GGA-PBEsol gives GdSnO in P4/nmm a current weighted mean free path at 300 K of 8.0 nm and a size of the currents spin polarisation of 0.0 %.